Q: What does HSE06 give for Li₂ZrF₆ (lithium hexafluorozirconate) (P3̄1m)?
A: The calculated VBM–CBM gap is 9.04 eV.

Q: What does HSE06 give for RbSn₃As₃ (Pnma)?
A: The calculated VBM–CBM gap is 0.99 eV.

Task: estimate the HSE06 result for Pd₈Ni₃Pt (P1).
Answer: calculated VBM–CBM gap 0.00 eV

Task: estimate the HSE06 result for a random alloy of CdSe0.629S0.371 (F-43m).
Answer: calculated VBM–CBM gap 1.71 eV

Task: estimate the HSE06 result for Li₂S₂O₆·2H₂O (Pnma).
Answer: calculated VBM–CBM gap 7.40 eV

Q: What does r2SCAN give for Tm₄BS₃ (R3̄m) (remark: 4f levels left out)?
A: The calculated VBM–CBM gap is 0.00 eV.

Task: estimate the QSGW result for Hf2Pd2GaBi (P-4m2).
Answer: calculated VBM–CBM gap 0.43 eV

Q: What does HSE06 give for MnHfF₆ (Fm3̄m)?
A: The calculated VBM–CBM gap is 6.13 eV.